{"formula": "SnHf3Ge4", "sg": "P-43m, no. 215", "xc": "DFT-PBE", "unit cell volume (Z = 1) [Å³]": 235.2}
{"formula": "Cs2AgInCl2F4", "sg": "I4/mmm", "xc": "DFT-r2SCAN", "unit cell volume (Z = 2) [Å³]": 460.2}
{"formula": "rutile VO2", "sg": "P42/mnm, no. 136", "xc": "BEEF-vdW", "unit cell volume [Å³]": 60.46, "number of atoms in the cell": 6, "volume per atom [Å³]": 10.08}
{"formula": "Zn2MoO4(SeO3)", "sg": "P21, no. 4", "xc": "vdW-DF-cx", "unit cell volume [Å³]": 304.3, "number of atoms in the cell": 22}
{"formula": "Mo3PbO8", "sg": "Immm", "xc": "SevenNet-l3i5 (machine-learned potential)", "unit cell volume (Z = 2) [Å³]": 314.5}
{"formula": "Ta3C2S", "sg": "P63/mmc, no. 194", "xc": "DFT (LDA)", "unit cell volume (12 atoms) [Å³]": 144.7}
{"formula": "Tl6AsPO8", "sg": "P3, no. 143", "xc": "DFT-r2SCAN", "unit cell volume (Z = 1) [Å³]": 332.2}
{"formula": "Zn3Mo2N4", "sg": "P3m1, no. 156", "xc": "DFT-r2SCAN", "unit cell volume [Å³]": 102.2, "number of atoms in the cell": 9}
{"formula": "Ti2S3", "sg": "C2/m, no. 12", "xc": "DFT-PBEsol", "unit cell volume (Z = 4) [Å³]": 332.7}
{"formula": "CdZn3TeSSe2", "sg": "Amm2, no. 38", "xc": "DFT-PBEsol", "unit cell volume [Å³]": 388.5, "number of atoms in the cell": 16, "volume per atom [Å³]": 24.28}
{"formula": "MoSn4C5", "sg": "P3m1, no. 156", "xc": "BEEF-vdW", "unit cell volume [Å³]": 159.2, "number of formula units Z": 1, "volume per atom [Å³]": 15.92}
{"formula": "K3Mo2O7Cl", "sg": "P63/mmc, no. 194", "xc": "PET-OMat-S (machine-learned potential)", "unit cell volume [Å³]": 505.1, "number of atoms in the cell": 26, "volume per atom [Å³]": 19.43}
{"formula": "Ag2Te3O8", "sg": "P-1, no. 2", "xc": "DFT-r2SCAN", "unit cell volume [Å³]": 379.6, "number of atoms in the cell": 26, "volume per atom [Å³]": 14.60}
{"formula": "Ag2SiS3", "sg": "Cmc21, no. 36", "xc": "DFT-PBEsol", "unit cell volume [Å³]": 492.4, "number of formula units Z": 4}
{"formula": "Ba2SrCaSe4", "sg": "Cmmm, no. 65", "xc": "DFT-PBEsol", "unit cell volume [Å³]": 508.2, "number of atoms in the cell": 16}
{"formula": "Sc2InTe", "sg": "R3m, no. 160", "xc": "mBEEF", "unit cell volume (hexagonal axes) [Å³]": 306.4, "number of atoms in the cell": 12}
{"formula": "Hf4N2AsTe", "sg": "P-6m2, no. 187", "xc": "r²SCAN+D3(BJ)", "unit cell volume [Å³]": 127.4, "number of atoms in the cell": 8}
{"formula": "Sc3Ga2N5", "sg": "R-3m, no. 166", "xc": "PET-OMat-S+D3(BJ) (machine-learned potential)", "unit cell volume (hexagonal axes) [Å³]": 316.7, "number of atoms in the cell": 30}
{"formula": "Au3Zn2Cu6", "sg": "C2/m, no. 12", "xc": "DFT-r2SCAN", "unit cell volume [Å³]": 298.0, "number of atoms in the cell": 22, "volume per atom [Å³]": 13.54}
{"formula": "TaNbVC3", "sg": "P-6, no. 174", "xc": "DFT-PBEsol", "unit cell volume [Å³]": 65.32, "number of formula units Z": 1}
{"formula": "Al3P2As", "sg": "Cc, no. 9", "xc": "MACE-MPA-0+D3(BJ) (machine-learned potential)", "unit cell volume (24 atoms) [Å³]": 502.4}
{"formula": "PbZrO3", "sg": "R-3, no. 148", "xc": "DFT-PBEsol", "unit cell volume (hexagonal axes, Z = 6) [Å³]": 490.0}
{"formula": "CsCl-type SrTe", "sg": "Pm-3m", "xc": "DFT-r2SCAN", "unit cell volume [Å³]": 67.81, "number of atoms in the cell": 2}
{"formula": "GaAs", "xc": "DFT (LDA)", "unit cell volume (8 atoms) [Å³]": 177.7}